First-principles data

With r2SCAN, we obtain for SrLaAsSe in C2 an electron effective mass of 0.35 m_e.
With HSE06, we obtain for TlBiSe2 in R-3m a calculated least direct gap of 0.50 eV and a calculated band gap with spin-orbit coupling of 0.12 eV.
With r2SCAN, we obtain for Ta7Fe6B8 in P6/m a field gradient Vzz (Fe) of -1.97 ×10²¹ V/m² and a field gradient's asymmetry (Fe) of 0.72.
Calculations on Na2ZnMn2O6 in C2/m with r2SCAN+U shifted to the HSE06 gap yield a refractive index at long wavelengths of 2.12, an electronic permittivity of 4.49, a refractive index at 589 nm of 2.21, a birefringence at long wavelengths of 0.258, a birefringence at 589 nm of 0.305 and a Abbe number of 16.